{"compound": "VRh", "space_group": "I4_1/amd", "system": "double counting: fixed, bands: pbesol, kelvin: 600", "method": "PBEsol+DMFT at 600 K with a fixed double counting", "smaller of the magnetic-ion shares of the valence and conduction band edge states in DMFT, taken as 0 when no gap exists or a wide band sets it [%]": 0.00, "electronic heat capacity coefficient by DMFT [mJ/(mol K²)]": 7.4}
{"compound": "La6GeTe5", "space_group": "C2/m", "method": "r²SCAN+rVV10", "convex hull distance ΔE_hull [meV atom⁻¹]": 0.0, "atomization energy per atom [eV atom⁻¹]": 5.26, "density of states at the Fermi level [per eV per atom]": 0.52, "bare Sommerfeld coefficient [mJ/(mol K²)]": 14.8, "crystal density [g/cm3]": 6.41, "formation energy per atom including spin-orbit coupling [eV atom⁻¹]": -1.758}